rucklidgeite (PbBi2Te4) (space group R-3m) by r²SCAN+rVV10 => volume of the unit cell (hexagonal axes) 727.0 Å³, number of atoms in the cell 21
PtNi3Ge4 (space group P4/mmm) by LAK => volume of the unit cell (Z = 1) 112.2 Å³
MnCu2Au5 (space group Pbam) by r2SCAN => volume of the unit cell 253.1 Å³, number of atoms in the cell 16
Fe3ZrO8 (space group Immm) by r2SCAN => volume of the unit cell (Z = 2) 256.3 Å³
Ti8Mo2NiPt (space group I4/mmm) by MACE-MPA-0 (machine-learned potential) => volume of the unit cell (Z = 2) 380.4 Å³
(C4H6N2)Br2 (space group C2/m) by r²SCAN+D4 => volume of the unit cell (28 atoms) 337.1 Å³
BiSc4N2S (space group P-6m2) by r2SCAN => volume of the unit cell (Z = 1) 128.2 Å³
FeCoPtNi (space group Pmmm) by PBEsol => volume of the unit cell (Z = 1) 47.65 Å³
Rb2YPaSe4 (space group P2/m) by r²SCAN+rVV10 => volume of the unit cell (Z = 1) 244.8 Å³
Ti13Ir8Al9 (space group R3m) by r2SCAN => volume of the unit cell (hexagonal axes) 1395 Å³, number of atoms in the cell 90
HfPdAgCd (space group F-43m) by PBEsol => volume of the unit cell 280.8 Å³, number of atoms in the cell 16
K2CdSiSe4 (space group I-4) by r2SCAN => volume of the unit cell (16 atoms) 479.9 Å³, volume per atom 29.99 Å³